Computed values

Calculations on Nb2O5 [Cm] with DFT-r2SCAN yield a unit-cell volume of 538.8 Å³, a number of atoms in the cell of 42 and a volume per atom of 12.83 Å³.

With DFT (LDA), we obtain for PtCu3 [Pm-3m] a unit-cell volume (Z = 1) of 47.67 Å³.

With DFT-r2SCAN, we obtain for perovskite AlSc₃N a unit-cell volume of 85.40 Å³, a number of atoms in the cell of 5 and a volume per atom of 17.08 Å³.

Calculations on KDy2Cl7 [P21/c] with r2SCAN+rVV10 yield a unit-cell volume (40 atoms) of 1064 Å³.

With DFT-PBEsol, we obtain for RuLaSrBaO₆ [R3, rhombohedral] a unit-cell volume (hexagonal axes) of 450.1 Å³ and a number of formula units Z of 3.

With r2SCAN+U, we obtain for MgMnC₂O₆ [R3̄, rhombohedral] a unit-cell volume (hexagonal axes) of 293.7 Å³ and a number of formula units Z of 3.

With DFT-PBEsol, we obtain for Al₃Sr₃Si₂SbO₁₄ [P321, trigonal] a unit-cell volume (23 atoms) of 292.3 Å³.

Calculations on Sc₄GeSe₂ [Cmcm, orthorhombic] with DFT-r2SCAN yield a unit-cell volume (28 atoms) of 594.4 Å³ and a volume per atom of 21.23 Å³.

With DFT-r2SCAN, we obtain for MgCu₂GeSe₄ [I4̄, tetragonal] a unit-cell volume (Z = 2) of 362.1 Å³.

With DFT-PBEsol, we obtain for ordered Hf₀.₅Ti₀.₅GeO₄ [Pmm2, orthorhombic] a unit-cell volume (12 atoms) of 133.7 Å³.

With r2SCAN+rVV10, we obtain for C₂₈H₄₆Li₂N₄ [P1̄, triclinic] a unit-cell volume (80 atoms) of 668.8 Å³.

With DFT-PBE, we obtain for Al₃Ce₂La₂O₁₀ [I4/mmm, tetragonal] a unit-cell volume of 397.8 Å³ and a number of formula units Z of 2.

With revTPSS, we obtain for Zn2SnSe4 [P-42m] a unit-cell volume (7 atoms) of 174.2 Å³ and a volume per atom of 24.89 Å³.

With DFT-r2SCAN, we obtain for Pb4MgSeTe4 [I4/mmm] a unit-cell volume (20 atoms) of 655.6 Å³.

With DFT-r2SCAN, we obtain for ReAgN₂ [P6₃/mmc, hexagonal] a unit-cell volume of 93.92 Å³ and a number of formula units Z of 2.

Calculations on CuSr [R3̄m, rhombohedral] with SevenNet-l3i5 (machine-learned potential) yield a unit-cell volume (hexagonal axes) of 376.9 Å³, a number of atoms in the cell of 12 and a volume per atom of 31.41 Å³.